DFT results

r²SCAN predicts that Mn₅B₃ in I4/mcm, #140 has a one-dimensional r.m.s. amplitude of vibration of manganese atoms at 0 K of 0.036 Å and a one-dimensional r.m.s. amplitude of vibration of boron atoms at 0 K of 0.056 Å. r2SCAN+U gives the (102̄) facet of SrAg₂MnV₂O₈ in C2/c, #15 (outermost layer O, subsurface O, O and V) an azimuthally averaged tensile surface stress of 0.5 N/m. r2SCAN with HSE06 band edges predicts that a H interstitial (Hᵢ) in YBS₃O₁₂ in C2/c, #15 (in the growth that favours it most) has a formation energy ΔEf with the Fermi level at the center of the bandgap of 1.64 eV. r2SCAN+rVV10 with HSE06 band edges predicts that a Th vacancy (V_Th) in thorium nitride iodide (ThNI) in P4/nmm, #129 has a ZPL energy for hole capture by the 0 charge state of 1.86 eV, a reorganization energy for hole capture by the q = 0 defect of 0.95 eV, a mean energy of the phonons coupled to hole capture by a centre of charge 0 of 108 meV, a classical activation energy for non-radiative capture of a hole by the defect with charge 0 of 0.22 eV, a photoluminescence peak energy for radiative recombination of a valence-band hole with the defect in charge state 0 of 0.91 eV and a FWHM at 300 K of the luminescence from hole capture by a centre of charge 0 of 0.77 eV.